Simulation summary

At the DFT-r2SCAN level, Ca4Zn3F14 (space group P-62m) shows a powder d of 0.13 pm/V, a largest d with pump and harmonic polarised alike of 0.18 pm/V and a Miller ratio of 0.049 pm/V.

According to DFT-r2SCAN, CsKPaF6 (space group P-31c) has a sizes of spin moments (with spin-orbit coupling, Pa) of 0.74 μB and a net spin moment (with spin-orbit coupling) of 0.95 μB per formula unit.

According to DFT-r2SCAN, the CaMg5As4 (10-12) surface (space group P-3m1) (Mg-terminated, with Mg and As beneath) has a surface energy of 0.58 J/m².

At the DFT-r2SCAN level, Mn2AuN (space group P2_1/m) shows a resistivity times mean free path along worst axis of 32.6 ×10⁻¹⁶ Ω m².

At the DFT-r2SCAN level, MgAuIn (space group P-62m) shows an interband ε2 (3 eV) of 12 and an interband ε2 (5 eV) of 2.9.

According to DFT-r2SCAN, the Ho3Ru2Ge3 (001) surface (space group Cmcm) (Ho-terminated, with Ru beneath and, on the other side, HoGe-terminated, with Ho beneath) has a mean surface energy of 1.42 J/m² and a mean tensile surface stress averaged over directions of 1.1 N/m.

According to DFT-PBEsol, Pt5CuP (space group P4/mmm) has a density of states within about 0.2 eV of the Fermi level of 0.782 states/eV per atom, a shear modulus (Hill average) of 77.91 GPa, a Young's modulus (Hill average) of 211.6 GPa, an elastic constant C11 of 330.5 GPa, an elastic constant C12 of 230.7 GPa and an elastic constant C13 of 193.3 GPa.

At the r2SCAN shifted to the HSE06 gap level, Bi2CdGeO6 (space group Pbcn) shows an onset of direct absorption at 1 per μm of 3.66 eV, a calculated onset above band gap of 0.51 eV, an onset of direct absorption at 10 per μm of 4.55 eV, a direct absorption at 589 nm of 0.00 per μm and an efficiency of an ideal solar cell 0.5 μm thick by direct absorption of 0.7 %.

According to r2SCAN+U, Tl2VF6 (space group Immm) has an electron effective mass of 8.30 electron masses.

According to G₀W₀@r2SCAN, before the exciton, MgAl2GeN4 (space group I-42m) has a calculated band gap by G0W0, before the exciton of 5.41 eV.

At the DFT-HSE06 level, Cs4CuGaSe4 (space group I222) shows a calculated least direct gap of 2.72 eV.

According to r2SCAN+rVV10, the LiPb(10-11)/LaVO4(001) interface (remark: this method failed a lab check: work of separation) has a work of separation of 1.02 J/m².

At the Boltzmann equation in r2SCAN level, Ca2CuCoN2 (space group Pmmm) shows a share of the lattice thermal conductivity that is tunnelling between modes at 300 K by the Boltzmann equation in r2SCAN of 1.55 % and a mean width of the phonons, as a share of their frequency, at 300 K by the Boltzmann equation in r2SCAN of 1.13 %.

At the DFT-HSE06 level, Zn incorporated on the Ga sublattice (Zn_Ga) (site 2 of 3) in Ga6AlSb7 (space group Imm2) (1-in-12 replacement) shows a calculated widest gap near the Fermi level of 0.787 eV and a calculated gap between filled and empty levels of 0.000 eV.

At the DFT-r2SCAN level, a neutral Pb vacancy defect (v_Pb) in KPb2BiSe2S2 (space group R-3m) (Pb-rich) shows a formation energy of 3.19 eV.

According to DFT-r2SCAN, Mn5FeCr6N12 (space group P4/mmm) has a magnetic moment of 0.00 μB per atom.

At the DFT-r2SCAN level, HfNi2Si3 (space group I4/mmm) shows an interband ε2 (3 eV) of 19 and an interband ε2 (5 eV) of 11.

At the DFT-r2SCAN level, Rh7Al (space group Fm-3m) shows a states at the Fermi level per eV per atom of its element (Rh 4d) of 0.93 and a states at the Fermi level per eV per atom of its element (Al 3p) of 0.10.

According to r2SCAN + spin-orbit coupling, hole carriers in BaAg2TiF8 (space group P2/m) (remark: The holes are so heavy that they may hop rather than move in bands, which the calculation assumes) has a Seebeck coefficient at 900 K (doping 1e+18 per cm³) of 798 μV/K, a Seebeck coefficient at 900 K (doping 1e+19 per cm³) of 600 μV/K, a Seebeck coefficient at 900 K (doping 1e+20 per cm³) of 401 μV/K and a Seebeck coefficient at 900 K (doping 1e+21 per cm³) of 196 μV/K.

According to r2SCAN with HSE06 band edges, Cl incorporated on the O sublattice (Cl_O) in Ba4Nb2O9 (space group P6_3/m) (crystallographic site 12i, (x, y, z) = (0.11, 0.36, 0.61)) has a transition level above valence band (+1/0) of 3.72 eV and a transition level above valence band (0/-1) of 4.14 eV.

According to DFT-PBEsol, the (100) surface of YZnGa3 (space group I4mm) (6.2 Å film) (remark: doubtful) has a density of states within about 0.2 eV of the Fermi level of 0.588 states/eV per atom.

At the rev-vdW-DF2 level, Zr4NiPd3Bi4 (space group Fmm2) (remark: doubtful: the cell and its end members may not have kept one structure) shows an energy of mixing from ZrNiBi and ZrPdBi in the Pmma structure of 12.39 meV/atom.

According to r2SCAN + spin-orbit coupling, holes in ErHCl (space group R-3m) (remark: The undoped crystal's own electrons and holes change the coefficient by 10 μV/K or more up to 10²⁰ per cm³ at 300 K, up to 10²⁰ at 600 K and up to 10²¹ at 900 K, and the second set's often at heavier doping and lower temperature too. Those values, of which some even have their sign reversed, hang on the overlap, and on giving electrons and holes the same relaxation time. r2SCAN can close a real gap. In the DFT code and without spin-orbit coupling, HSE06 gives these bands no gap) has a highest power factor over relaxation time (300 K) of 0.26 ×10¹⁰ W/(m K² s), a highest power factor over relaxation time (600 K) of 0.66 ×10¹⁰ W/(m K² s) and a highest power factor over relaxation time (900 K) of 0.63 ×10¹⁰ W/(m K² s).

At the r2SCAN+rVV10 with HSE06 band edges level, CsCl(110)/ZnRh2O4(110) shows a valence offset (film less substrate) of -2.33 eV and a conduction offset (film less substrate) of 1.33 eV.

At the r2SCAN + spin-orbit coupling level, hole carriers in Bi12SnO20 (space group I23) shows a Seebeck coefficient at 600 K (doping 1e+18 per cm³) of 711 μV/K, a Seebeck coefficient at 600 K (doping 1e+19 per cm³) of 513 μV/K, a Seebeck coefficient at 600 K (doping 1e+20 per cm³) of 318 μV/K and a Seebeck coefficient at 600 K (doping 1e+21 per cm³) of 142 μV/K.

At the r2SCAN + spin-orbit coupling level, conduction electrons in BaSnGeO5 (space group C2/c) shows a Seebeck coefficient at 900 K (doping 1e+18 per cm³) of -504 μV/K, a Seebeck coefficient at 900 K (doping 1e+19 per cm³) of -308 μV/K and a Seebeck coefficient at 900 K (doping 1e+20 per cm³) of -133 μV/K.

At the r2SCAN+rVV10 level, Ba(OH)I·4H2O (space group P-1) shows a hole density of states mass of 7.7 m_e, an effective density of valence states at 300 K of 5.3e+20 per cm³ and a distance to the next valence band of 0.26 eV.

According to r2SCAN+rVV10, CaC2O4·3H2O (space group P-1) has a bulk modulus of 30 GPa.

At the DFT-r2SCAN level, Sc7Ru2Se2 (space group Imm2) shows a hydrostatic bulk modulus of 88.0 GPa.

According to PBEsol + spin-orbit coupling, La6Sn3O2 (space group I4/mmm) has a plasma energy (a) of 2.5 eV and a plasma energy (c) of 1.1 eV.

At the DFT-PBEsol level, Ba3Hf2ZrO9 (space group Cmmm) shows a formation energy of -3.41 eV per atom.

According to DFT-r2SCAN, Al3GaTiO8 (space group Cm) has a volume of 10.5 Å³ per atom.